- triclinic BaAsF7 [P-1, #2], electrons: HSE06 + spin-orbit coupling highest power factor over relaxation time (300 K) 3.8 ×10¹⁰ W/(m K² s), highest power factor over relaxation time (600 K) 9.9 ×10¹⁰ W/(m K² s), highest power factor over relaxation time (900 K) 15 ×10¹⁰ W/(m K² s)
- delta′-NbN [P63/mmc, #194], electrons: HSE06 + spin-orbit coupling Seebeck coefficient at 900 K (doping 1e+18 per cm³) 20 μV/K, Seebeck coefficient at 900 K (doping 1e+19 per cm³) 20 μV/K, Seebeck coefficient at 900 K (doping 1e+20 per cm³) 20 μV/K, Seebeck coefficient at 900 K (doping 1e+21 per cm³) 16 μV/K
- monoclinic Rh2Y5O12 [C2/m, #12], under an applied pressure of 16 GPa: HSE largest spin moment on one atom 0.809 μB
- monoclinic Co4Nd2Ba2O11 [P2/m, #10]: r²SCAN+U (remark: metallic, and in good metals electrons carry most of the heat) bulk over shear modulus 1.89, longitudinal sound speed 6.02 km/s, transverse sound speed 3.35 km/s, mean sound speed 3.73 km/s, Debye temperature 479 K, minimum lattice thermal conductivity 1.3 W/(m K)
- monoclinic BiHgSr2P [P21/m, #11]: r²SCAN+rVV10 field gradient Vzz (Bi) -39.4 ×10²¹ V/m², field gradient's asymmetry (Bi) 0.38, quadrupole coupling size (Bi) 402 MHz, highest NQR line (Bi) 66.3 MHz, field gradient Vzz (P) 7.43 ×10²¹ V/m², field gradient's asymmetry (P) 0.29
- monoclinic TiSrF5 [C2/c, #15]: r²SCAN+U (remark: elastically unstable) elastic constant (C46) -0.9 GPa
- tetragonal Pd5Y2Si2 [P4/mmm, #123]: r²SCAN elastic constant (C11) 190 GPa, elastic constant (C12) 109 GPa, elastic constant (C13) 114 GPa, elastic constant (C33) 210 GPa, elastic constant (C44) 75.7 GPa, elastic constant (C66) 63.7 GPa
- rhombohedral Ni8Mn7TaAs8 [R3m, #160]: r²SCAN magnetic moment 1.25 μB/atom
- trigonal ZnAgYF6 [P-31c, #163]: r²SCAN electron mass (in the ab plane) 0.56 m_e, electron mass (along c) 0.58 m_e
- Cs2NaPuCl6 [I4/m]: r²SCAN+U other spins edge below the valence band top 1.87 eV, other spins edge above the conduction band bottom 1.68 eV
- chalcopyrite InCuS2 [I-42d, #122], electrons: HSE06 + spin-orbit coupling highest power factor over relaxation time (300 K) 1.5 ×10¹⁰ W/(m K² s), highest power factor over relaxation time (600 K) 4.1 ×10¹⁰ W/(m K² s), highest power factor over relaxation time (900 K) 7.3 ×10¹⁰ W/(m K² s)
- rhombohedral Ga2ZnLa [R-3m, #166], lattice parameters set to LaAuGa2 values: HSE density of states within about 0.2 eV of the Fermi level 0.312 states/eV per atom, mean Fermi velocity 6.621 10⁵ m/s
- amorphous Ta61Al19Nb12Si8 oxide: r²SCAN+rVV10 (remark: a learned potential made the glass) mean Born charge (Al) 3.22 e, mean Born charge (Nb) 6.18 e, mean Born charge (O) -2.29 e, mean Born charge (Si) 3.72 e, mean Born charge (Ta) 5.79 e
- monoclinic MgSeO3·2H2O [P21/c, #14]: r²SCAN shear modulus 27 GPa, Young's modulus 69 GPa
- monoclinic AlZn2AgSc4 [C2/m, #12], C2/m configuration: BEEF-vdW density of states within about 0.4 eV of the Fermi level 0.848 states/eV per atom
- Hf5NbPd2 [I4/mmm]: SevenNet-l3i5 (machine-learned potential) elastic Debye temperature 173.1 K